First-principles data

## S3Sc2 (P-1, #2)
r²SCAN results
Fröhlich polaron coupling constant for holes: 1.32
polaronic binding energy of a hole: 62 meV
hole effective mass including the polaron correction: 0.86 m_e
effective LO phonon energy ħω_LO: 46 meV

## BiCuW2O8 (P-1)
r²SCAN results
Fröhlich polaron coupling constant for holes: 5.96
effective LO phonon energy ħω_LO: 47 meV